{"formula": "hexagonal Nb5TaN6", "sg": "P-62m, No. 189", "xc": "MACE-MPA-0 (machine-learned potential)", "unit cell volume (Z = 1) [Å³]": 131.1}
{"formula": "Ta3CrAl2C2", "sg": "P3m1", "xc": "DFT (r2SCAN)", "volume of the unit cell [Å³]": 110.6, "number of atoms in the cell": 8}